DFT results

formula, space group, method, result
Ru2Si3, "P-3m1, no. 164", r²SCAN, cell volume (Z = 1) 69.80 Å³
rock salt AgBr, -, optB88-vdW, unit-cell volume (Z = 4) 199.7 Å³
Sc3In2Te6, "C2/m, no. 12", r²SCAN, cell volume V 693.9 Å³; number of atoms in the cell 22
V5Sb4, "I4/m, no. 87", r²SCAN, unit cell volume 369.0 Å³; number of formula units Z 2
alpha-FeO(OH), -, r²SCAN, cell volume V 138.4 Å³; number of formula units Z 4
Y2ScZn, "P4mm, no. 99", PBEsol, volume of the conventional unit cell (Z = 1) 98.21 Å³; volume per atom 24.55 Å³
ordered Cs0.5K0.5ZnSb, "P-3m1, no. 164", HSE06, cell volume V 206.5 Å³; number of atoms in the cell 6
K2H4Si3B2O12, Fdd2, r2SCAN+rVV10, unit cell volume (184 atoms) 2002 Å³
CsRbTe, Pnma, r²SCAN, unit cell volume (12 atoms) 607.2 Å³
SrNiH6, "R-3m, no. 166", rSCAN, "unit cell volume (hexagonal axes, 24 atoms) 223.7 Å³"
RaAsF, "Cmcm, no. 63", r2SCAN+rVV10, conventional cell volume (Z = 4) 303.1 Å³; volume per atom 25.26 Å³
Ta3Nb4Mn, "P4/mmm, no. 123", SevenNet-0 (machine-learned potential), cell volume 139.1 Å³; number of formula units Z 1
Fe3Co2Ni7, "Pmm2, no. 25", MACE-MPA-0 (machine-learned potential), cell volume (12 atoms) 134.3 Å³; volume per atom 11.19 Å³
Sc2Ru3Si4, C2/c, r²SCAN, unit cell volume 1059 Å³; number of atoms in the cell 72; volume per atom 14.71 Å³
Y6O6TeS2, "P-31m, no. 162", PBEsol, unit cell volume (Z = 1) 253.5 Å³
K2ThCu2S4, C2/m, PBEsol, unit-cell volume 402.3 Å³; number of formula units Z 2; volume per atom 22.35 Å³
Na, P63/mmc, PET-OMAD-S (machine-learned potential), cell volume (2 atoms) 72.84 Å³
FrK3F4, "Cmmm, no. 65", HSE06, conventional cell volume (16 atoms) 354.2 Å³
GaAl5P6, "Pmm2, no. 25", PBE, cell volume 250.4 Å³; number of formula units Z 1
ScMnRh2, "Fm-3m, no. 225", SevenNet-l3i5 (machine-learned potential), unit cell volume (Z = 4) 248.4 Å³; volume per atom 15.53 Å³
FrAlHBr3, "P212121, no. 19", HSE06+D3, unit-cell volume 757.0 Å³; number of formula units Z 4; volume per atom 31.54 Å³
ReSeTe, F-43m, r²SCAN, volume of the conventional unit cell 1089 Å³; number of atoms in the cell 48
SiS2, C2221, rev-vdW-DF2, unit-cell volume 564.8 Å³; number of formula units Z 8
Pt2Pd3Ge2Sn3, P3m1, PBEsol, unit cell volume (10 atoms) 197.2 Å³